Simulation summary

r2SCAN + spin-orbit coupling gives AuCsF3 (space group C2/m, No. 12) a magnitude of the valence-band spin splitting of 0.00 meV, an α (VB spin splitting) of 0.00 eV Å, a spin-orbit-induced spin splitting in the conduction band of 0.00 meV and a conduction-band spin-splitting constant α of 0.00 eV Å. r2SCAN + spin-orbit coupling gives BaLaNpO6 (space group P-31c, No. 163) a magnitude of the valence-band spin splitting of 0.00 meV, an α (VB spin splitting) of 0.00 eV Å, a spin-orbit-induced spin splitting in the conduction band of 0.00 meV and a conduction-band spin-splitting constant α of 0.00 eV Å. r2SCAN + spin-orbit coupling gives aluminium orthovanadate (AlVO4) (space group Pnc2, No. 30) a magnitude of the valence-band spin splitting of 0.00 meV and a spin-orbit-induced spin splitting in the conduction band of 23 meV. r2SCAN + spin-orbit coupling gives Na6ZnO4 (space group P63mc) a magnitude of the valence-band spin splitting of 0.00 meV and a spin-orbit-induced spin splitting in the conduction band of 0.00 meV.